First-principles data

PBEsol run on V5Pd25Te8 in I4/m, #87 finished: magnetic moment = 0.0 μB/atom
r²SCAN run on Be2PH in R-3m finished: magnetic moment = 0.0 μB/atom
r2SCAN+rVV10 run on Ag9MgAl7Se16 in P-43n, #218 finished: magnetic moment = 0.0 μB/atom
r²SCAN run on Ni4PdPt4 in I4/mmm finished: magnetic moment = 0.6 μB/atom
r²SCAN run on rhodium tetrafluoride in Fdd2, #43 finished: magnetic moment = 0.2 μB/atom
r²SCAN run on VWAs4 in Cm, #8 finished: magnetic moment = 0.1 μB/atom
r2SCAN+rVV10 run on Dy3CdO2(BH4)2Br4F in P3, #143 (remark: 4f moments left out) finished: magnetic moment = 0.0 μB/atom
HSE06+D3 run on Ag2CdSnSe2S2 in C2, #5 finished: magnetic moment = 0.0 μB/atom
optB86b-vdW run on Y2Co5P2 in P4/mmm, +3% biaxial strain in the (001) plane finished: magnetic moment = 0.1 μB/atom
r²SCAN run on Sm2Th2UO10 in R-3m (remark: 4f moments left out) finished: magnetic moment = 0.0 μB/atom
rev-vdW-DF2 run on half-Heusler GdPdBi (remark: in its own antiferromagnetic order) finished: magnetic moment = 0.0 μB/atom
r²SCAN run on hafnium oxide in C2/m, #12 finished: magnetic moment = 0.0 μB/atom
PBEsol run on CaFeOS in P2_1, #4, biaxially strained by +2.4% in the (100) plane, cell otherwise fixed finished: magnetic moment = 0.0 μB/atom
r²SCAN run on TiCoAl in P6_3/mmc, #194 finished: magnetic moment = 0.0 μB/atom
r²SCAN run on Nb4V2Ga3N3 in C2/c finished: magnetic moment = 0.0 μB/atom
HSE06 run on BaSrNBr in R-3m, #166 finished: magnetic moment = 0.0 μB/atom
r2SCAN+U run on Pb2MoO4 in P2_1/c, #14 finished: magnetic moment = 0.0 μB/atom
LDA run on Mg10GdY in C2/m, #12 finished: magnetic moment = 0.6 μB/atom
r2SCAN+U run on Tl3Ni2CoF9 in P-3m1, #164 finished: magnetic moment = 0.0 μB/atom
r²SCAN run on gadolinium niobate in I4_1/amd, #141 finished: magnetic moment = 0.0 μB/atom
r2SCAN+rVV10 run on TlPuTe2 in R-3m, #166 finished: magnetic moment = 1.2 μB/atom
r²SCAN run on fergusonite YNbO4 in C2/c finished: magnetic moment = 0.0 μB/atom
PBEsol run on Y3Co7Ni2 in R-3m, #166 finished: magnetic moment = 0.6 μB/atom
r2SCAN+U run on Fe(SeO4)F in C2/c, #15 finished: magnetic moment = 0.0 μB/atom
OFR2 run on Co4PdPtNi6 in P3m1, #156, superlattice with 1/1 periodicity finished: magnetic moment = 1.0 μB/atom
r2SCAN+rVV10 run on gold difluoride in Immm, #71 finished: magnetic moment = 0.0 μB/atom
r²SCAN run on CaSc4O6 in Cmcm, #63 finished: magnetic moment = 0.0 μB/atom
r²SCAN run on copper aluminate in I4_1/amd, #141 finished: magnetic moment = 0.0 μB/atom
PBEsol+SOC run on wolframite-type nickel molybdate, ↑↑↓ spin order finished: magnetic moment = 0.1 μB/atom
r2SCAN+rVV10 run on Zr3Se5 in Cmc2_1, #36 finished: magnetic moment = 0.0 μB/atom
r²SCAN run on MgV6O15 in Cm, #8 (remark: the magnetic order is undecided) finished: magnetic moment = 0.1 μB/atom
r2SCAN+rVV10 run on SnNb2O7 in Cm, #8 finished: magnetic moment = 0.0 μB/atom